tetragonal B$_{2}$Fe$_{5}$Si (I4/mcm), +2.4% [100] uniaxial strain, lateral dimensions fixed | DFT (r2SCAN) | density of states within about 0.4 eV of the Fermi level: 0.533 states/eV per atom | spin polarisation near the Fermi level: -42.98 % | largest spin moment on one atom: 2.622 μB | energy relative to the unstrained cell: 5.792 meV/atom | uniaxial stress, positive in tension: 7.796 GPa
orthorhombic CGaHf$_{2}$ (Cmcm) | DFT (r2SCAN) | density: 11.60 g/cm³ | cohesive energy: 6.58 eV/atom | states at Fermi level: 0.277 per eV per atom
orthorhombic Ba$_{2}$In$_{2}$O$_{5}$ | strained cells' stresses (r2SCAN) | longitudinal modulus, as AMSET was given it: 159 GPa
monoclinic GaInTe$_{3}$ (Cc), electrons as charge carriers | HSE06+SOC | Seebeck coefficient at 900 K (doping 1e+18 per cm³): -649 μV/K | Seebeck coefficient at 900 K (doping 1e+19 per cm³): -454 μV/K | Seebeck coefficient at 900 K (doping 1e+20 per cm³): -262 μV/K | Seebeck coefficient at 900 K (doping 1e+21 per cm³): -109 μV/K
tetragonal Al$_{4}$CoNi$_{15}$ (P4/mmm) | r2SCAN+SOC | orbital moments (spins along c, Co): 0.073 μB | orbital moments (spins along a, Co): 0.078 μB
CeU4O10 (R-3m) | r2SCAN+U | electrons per atom (filled shells, U 5f): 2.7 | band centre from the Fermi level (filled shells, U 5f): -1.58 eV | electrons per atom (filled shells, O 2p): 4.7 | band centre from the Fermi level (filled shells, O 2p): -4.29 eV
hexagonal Ag$_{2}$LaMg$_{3}$ (P6/mmm) | DFT (r2SCAN) | shear modulus: 20 GPa | Young's modulus: 54 GPa
InAs/Al$_{0.25}$Ga$_{0.75}$As$_{0.125}$Sb$_{0.875}$ interface on InAs(110) | HSE06+SOC | electron barrier from the first layer into the second: 0.996 eV | hole barrier from the first layer into the second: -0.471 eV | computed first layer's gap: 0.300 eV | computed second layer's gap: 0.826 eV
cubic O$_{2}$Ru (Pa$\bar{3}$) | r2SCAN+D4 | spin moment of Ru: 0.53 μB
TaW7 (P4/mmm), dilute Ga solute | DFT (r2SCAN) (remark: it replaces W) | heat of solution at saturation: 1.07 eV | change of volume: -1.1 Å³ per solute atom
tetragonal AgAu$_{3}$Y$_{2}$ (P4mm) | DFT (r2SCAN) | unscreened plasma energy of free electrons: 4.51 eV | least unscreened plasma energy over polarisations: 4.32 eV | lowest plasmon: 10.86 eV | plasmonic quality −ε1/ε2 at 633 nm: 0.15 | sunlight absorbed by an opaque piece: 47 % | daylight through a 10 nm film: 30 %
C18H6S3 (P21) | r2SCAN+SOC | valence spin splitting: 0.00 meV | conduction spin splitting: 0.00 meV
Rh (001)/corundum-structured Al$_{2}$O$_{3}$ (0001) | r2SCAN+rVV10 (remark: this method failed a lab check: a work of adhesion's change between two substrates) | work of separation: 1.41 J/m² | work of adhesion (at most twice the metal's surface energy): 1.41 J/m² | contact angle: 123 degrees
orthorhombic AlAsGaP (Pmm2) | SevenNet-l3i5+D3(BJ) (machine-learned potential) | volume: 21 Å³/atom
rhombohedral ordered In$_{0.4}$Al$_{0.6}$N (R$\bar{3}$m), +1% strain applied along the [11$\bar{2}$0] axis | DFT (r2SCAN) | lowest optical phonon at the zone centre (negative if imaginary): 89.54 cm⁻¹ | mean lattice thermal conductivity at 300 K: 10.54 W/(m K) | lattice thermal conductivity across the c axis at 300 K: 11.65 W/(m K) | lattice thermal conductivity along the c axis at 300 K: 8.328 W/(m K) | mean lattice thermal conductivity at 300 K with a single isotope of each element: 10.55 W/(m K)
rhombohedral LiSe$_{2}$Ti (R$\bar{3}$m) | DFT (r2SCAN) | density of states within about 0.2 eV of the Fermi level: 0.344 states/eV per atom | mean Fermi velocity: 2.208 10⁵ m/s | spin polarisation near the Fermi level: 93.74 % | largest spin moment on one atom: 0.877 μB
orthorhombic FeGa$_{5}$Rh$_{6}$ (Cmmm) | DFT (r2SCAN) | bulk modulus: 215 GPa
GeB3 (Imma) | DFT (r2SCAN) | gap slope with pressure: -0.1 meV/GPa | computed gap slope with log volume: 0.02 eV | computed least direct gap slope with log volume: -0.02 eV | hydrostatic bulk modulus: 152 GPa
triclinic C$_{2}$H$_{5}$KN$_{3}$O$_{4}$PS (P$\bar{1}$), hole transport | r2SCAN+SOC (remark: The holes are so heavy that they may hop rather than move in bands, which the calculation assumes) | Seebeck coefficient at 600 K (doping 1e+18 per cm³): 794 μV/K | Seebeck coefficient at 600 K (doping 1e+19 per cm³): 596 μV/K | Seebeck coefficient at 600 K (doping 1e+20 per cm³): 397 μV/K | Seebeck coefficient at 600 K (doping 1e+21 per cm³): 194 μV/K
oxygen interstitial at the interface between CoSi$_{2}$(001) and Si$_{0.5}$Ge$_{0.5}$(001), areal density 0.81 × 10¹⁴ cm⁻² | DFT (r2SCAN) (remark: the contact is strongly strained; an idealized interface; this method failed its lab check) | segregation energy (from the interior of Si0.5Ge0.5): -0.10 eV | segregation energy (from the interior of CoSi2): -1.42 eV
orthorhombic Al$_{3}$Nb$_{12}$Ta (Pmmm) | the Boltzmann equation for a metal (on r2SCAN's electron-phonon coupling, with PBEsol's spin-orbit correction) | mean free path of electrons at 300 K in r2SCAN, with any correction for spin-orbit coupling: 1.0 nm | phonon-limited resistivity at 300 K: 173.40 μΩ cm | resistivity at 300 K of a square wire 8 nm wide in r2SCAN, with any correction for spin-orbit coupling: 170.6 μΩ cm | Drude lifetime of the electrons at 300 K in r2SCAN, with any correction for spin-orbit coupling: 3.4 fs | ratio of the highest to the lowest resistivity by direction in r2SCAN, with any correction for spin-orbit coupling: 1.16 | phonon-limited resistivity at 300 K along the best direction in r2SCAN, with any correction for spin-orbit coupling: 160.56 μΩ cm
LuV₀.₅P₀.₅O₄ (I4₁/amd), random solid solution | DFT (r2SCAN) | volume: 12 Å³/atom
CdI2-type I$_{2}$V, at a temperature of 300 K | r2SCAN+U+rVV10 | median speed (heat carriers along the best direction): 1.5 km/s | median lifetime (heat carriers along the best direction): 22 ps
monoclinic Cs$_{3}$NiO$_{3}$ (P2$_{1}$/c), temperature: 300 | r2SCAN+U | share of the heat-carrying phonons' scattering that is by four-phonon collisions at 300 K by the Boltzmann equation in r2SCAN+U: 17.0 % | free path beyond which half of the heat is carried at 300 K by the Boltzmann equation in r2SCAN+U: 4.0 nm